ZrTi₂Zn₃ (space group P4/mmm, No. 123) by r2SCAN -> log moment slope with log volume 14.7, hydrostatic bulk modulus 112 GPa